Simulation summary

CaS2O7 (P-1), holes by HSE06 + SOC (remark: The holes are so heavy that they may hop rather than move in bands, which the calculation assumes) -> highest power factor over relaxation time (300 K) 2.2 ×10¹⁰ W/(m K² s), highest power factor over relaxation time (600 K) 2.2 ×10¹⁰ W/(m K² s), highest power factor over relaxation time (900 K) 2.4 ×10¹⁰ W/(m K² s)
K2Tl2S3 (C2/m, monoclinic) by r2SCAN + SOC -> valence spin splitting 0.00 meV, valence spin splitting coefficient α 0.00 eV Å, conduction spin splitting 0.00 meV, conduction spin splitting coefficient α 0.00 eV Å